First-principles data

We ran r2SCAN with hybrid band edges on a 4H-SiC channel with an amorphous Si0.6Zn0.4O1.6 dielectric (remark: a learned potential made the glass) and found that its valence band offset (barrier for holes) is 2.87 eV.
We ran r2SCAN with HSE06 band edges on amorphous HfSiO4 with a crystalline Nb3ZrN4 overlayer, interfacial oxygen 2 nm⁻² (remark: a learned potential made the glass; doubtful) and found that its hole Schottky barrier is 3.961 eV.